DFT results

amorphous GeSiTeSe (atomic ratio Ge:Si:Te:Se = 27:42:5:26) by r2SCAN+rVV10 (remark: a learned potential made the glass) -> vibrational entropy (300 K) 3.72 k_B per atom, phonon zero-point energy 41.4 meV per atom
amorphous GeAsSe (atomic ratio Ge:As:Se = 45:17:38) by r2SCAN+rVV10 (remark: a learned potential made the glass) -> vibrational entropy (300 K) 4.63 k_B per atom, phonon zero-point energy 28.0 meV per atom